First-principles data

Task: estimate the r²SCAN+rVV10 result for rhombohedral Cs2 Pb2 S3 (R-3m, #166).
Answer: net moment 0.00 μB/formula unit

Q: What does HSE06 give for monoclinic Al2 Be1 N4 Si1 (Pc, #7)?
A: The magnetic moment per formula unit is 0.00 μB.

Q: What does r²SCAN+rVV10 give for Cs2NaAsI6 (Fm-3m)?
A: The total spin moment is 0.00 μB per formula unit.

Q: What does r²SCAN+rVV10 give for orthorhombic In1 Te3 Y4 (Cmmm, #65)?
A: The net magnetic moment is 0.00 μB per formula unit.

Q: What does PBE give for NaUS2 (R-3m)?
A: The magnetic moment is 0.00 μB per formula unit.

Task: estimate the PBE+U result for trigonal Ag1 F6 Sr1 V1 (P-31c, #163) (remark: another spin order may be lower).
Answer: net moment 2.00 μB/formula unit

Task: estimate the r2SCAN result for monoclinic B1 S5 Sr1 W1 (C2/m, #12).
Answer: total spin moment per formula unit 0.00 μB

Task: estimate the r2SCAN result for cubic Cd1 Te4 Zn3 (P-43m, #215).
Answer: magnetic moment per formula unit 0.00 μB

Task: estimate the r²SCAN+U result for tetragonal Co1 Mg30 O32 Ti1 (P4/mmm, #123).
Answer: net magnetic moment 3.00 μB per formula unit

Task: estimate the r2SCAN result for SrCa3Al3Si5 (P-6m2).
Answer: total magnetic moment 0.00 μB/formula unit

Q: What does r²SCAN+rVV10 give for tetragonal Br1 O6 P2 Pm1 (I4/mmm, #139) (remark: 4f moments left out)?
A: The total magnetization per formula unit is 0.00 Bohr magnetons.

Q: What does optB88-vdW give for monoclinic Hg2 Mn1 S2 Se2 Zn1 (Cm, #8) (remark: not the ground state)?
A: The magnetic moment is 5.00 μB/formula unit.